## Ta3MoS5Se3 in Cm, no. 8
PBE+D3(BJ) results
unit-cell volume (Z = 2): 466.3 Å³
volume per atom: 19.43 Å³

## In4AlAs3Sb2 in Cm
r2SCAN meta-GGA results
cell volume V: 594.3 Å³
number of atoms in the cell: 20
volume per atom: 29.71 Å³

## HfSn3Se8 in P-3m1, no. 164
DFT-LDA results
volume of the conventional unit cell: 293.4 Å³
number of formula units Z: 1

## Ti4Co5Cu in P4/mmm
DFT (PBEsol) results
unit cell volume (Z = 1): 121.9 Å³
volume per atom: 12.19 Å³

## MoGeAs in P4/nmm, no. 129
rSCAN results
unit cell volume (Z = 2): 97.36 Å³
volume per atom: 16.23 Å³

## IrRuO3 in Pm-3m
r2SCAN meta-GGA results
volume of the unit cell (5 atoms): 58.50 Å³
volume per atom: 11.70 Å³

## Pb4Sn4S4Te3Se in I4/mmm, no. 139
PET-OMAD-S (machine-learned potential) results
unit-cell volume: 898.9 Å³
number of formula units Z: 2

## Na2Ti2TeO8 in P4_32_12, no. 96
r2SCAN+rVV10 results
unit cell volume (52 atoms): 694.7 Å³
volume per atom: 13.36 Å³

## K2ErSbTe4 in P2/m
r2SCAN+rVV10 results
unit cell volume (Z = 1): 277.8 Å³

## YAl2Si2 in P-3m1
DFT (PBE) results
unit cell volume (5 atoms): 101.0 Å³

## γ-copper iodide in F-43m, no. 216
DFT (PBE) results
cell volume (Z = 4): 227.0 Å³

## Ni2ZrAl in Fm-3m
HSEsol results
volume of the conventional unit cell: 219.8 Å³
number of formula units Z: 4

## Y3Ni4Si4 in Immm, no. 71
r2SCAN meta-GGA results
unit cell volume (Z = 2): 363.4 Å³

## orthorhombic iridium monosilicide
PET-OMATPES (a learned potential that was trained on r2SCAN), at its own relaxed structure and not DFT's results
unit cell volume (8 atoms): 113.4 Å³
volume per atom: 14.17 Å³

## VNi in Cmmm, no. 65
r2SCAN meta-GGA results
cell volume V (Z = 4): 94.14 Å³

## V3Cu4 in P6/mmm, no. 191
r2SCAN meta-GGA results
unit cell volume: 88.09 Å³
number of atoms in the cell: 7

## Bi2Sn2Te2S3 in P-3m1, no. 164
HSE06+D3 results
volume of the conventional unit cell: 242.4 Å³
number of formula units Z: 1

## L12 ScPd3 in Pm-3m, no. 221
r2SCAN meta-GGA results
unit cell volume (4 atoms): 63.09 Å³

## Rb2MgGe4 in F-43m
r2SCAN meta-GGA results
volume of the conventional unit cell (28 atoms): 870.8 Å³

## CaAu2Si in Cmcm, no. 63
r2SCAN meta-GGA results
volume of the unit cell: 309.1 Å³
number of atoms in the cell: 16

## In3Al2Sb5 in I-4m2, no. 119
DFT (PBEsol) results
conventional cell volume: 646.7 Å³
number of formula units Z: 2

## MgTa2O5 in Cmcm
r2SCAN meta-GGA results
volume of the unit cell: 449.6 Å³
number of atoms in the cell: 32

## Sn4S6TeSe in R3m
DFT-LDA results
cell volume V (hexagonal axes, 36 atoms): 862.4 Å³

## hafnium titanate in Cmmm, no. 65
DFT (PBEsol) results
conventional cell volume (12 atoms): 136.1 Å³

## ScRuSn in I4/mmm, no. 139
r2SCAN meta-GGA results
volume of the conventional unit cell: 244.6 Å³
number of formula units Z: 4
volume per atom: 20.38 Å³

## Li4Rh4Pd8Ge3Si3 in C2/m, no. 12
r2SCAN+rVV10 results
unit cell volume (44 atoms): 592.2 Å³

## HfZr in P-6m2, no. 187
r2SCAN+rVV10 results
conventional cell volume (2 atoms): 45.34 Å³

## CaPuBr4 in C2/m, no. 12
r2SCAN+rVV10 results
unit cell volume (12 atoms): 397.3 Å³
volume per atom: 33.11 Å³

## LuSbBr6 in C2, no. 5
PBEsol+D3(BJ) results
cell volume (16 atoms): 472.7 Å³

## LuGaCO in R-3m, no. 166
HSE06 hybrid DFT results
volume of the conventional unit cell (hexagonal axes): 314.3 Å³
number of atoms in the cell: 24

## TaSbSe5 in I4mm, no. 107
DFT (PBE) results
conventional cell volume: 657.6 Å³
number of atoms in the cell: 14

## CaGeBr4 in C2/m, no. 12
r2SCAN+rVV10 results
volume of the unit cell (Z = 2): 367.6 Å³